First-principles data

At the r2SCAN+U+rVV10 level, the magnesium manganese iodide MgMnI4 (R-3m) shows a hole mass (in the ab plane) of 1.3 m_e.
At the r2SCAN+rVV10 level, the magnesium aluminum selenide MgAl2Se4 (I-42m) shows a distance to the next valence band of 0.00 eV.
At the r2SCANh level, Sr24CrW7O48 (P-1) shows a density of 6.21 g/cm³ and an energy above competing phases of 20 meV/atom.
According to DFT-r2SCAN, the cobalt iridium telluride CoIrTe6 (R-3) has an absorption of a small sphere in water (400 to 700 nm) of 11 μm²/μm³ and an absorption of a small sphere in water (700 to 1350 nm) of 4.0 μm²/μm³.
At the DFT-r2SCAN level, V3Cr4Mn (P4/mmm) shows an interband ε2 (0.5 eV) of 56, an interband ε2 (0.75 eV) of 33, an interband ε2 (1 eV) of 26, an interband ε2 (1.25 eV) of 18, an interband ε2 (1.5 eV) of 16 and an interband ε2 (2 eV) of 26.
According to DFT-HSE06, MgMn2(PO4)2 (Amm2) has a sizes of the largest moments within atomic spheres (Mn) of 4.18 μB.
According to r2SCAN+rVV10, Fr2SiP2 (Ibam) has a distance to the next valence band of 0.73 eV.
According to r2SCAN+rVV10, As2Se (P-3m1) has a sunlight absorbed by an opaque piece of 45 %, a daylight through a 10 nm film of 11 %, a width of hyperbolic range of 0.00 eV and a mean interband ε2 from 800 to 2500 nm of 16.
At the DFT-r2SCAN level, intermetallic TiRhGa3 (Pm-3m) shows a states at the Fermi level of 0.56 per eV per atom.
At the PBE0 level, Mg3HfZr2Ir3Al3 (Imm2) shows a volume of 16.4 Å³ per atom.
At the r2SCAN+rVV10 level, the lithium copper uranium telluride LiCuUTe3 (P2_1/m) shows a states at the Fermi level of 0.23 per eV per atom.
According to DFT-r2SCAN, intermetallic LaMn4Ga8 (I4/mmm) has a largest spin moment within a sphere of 3.42 μB and a best other order less best altermagnet of -31 meV per magnetic atom.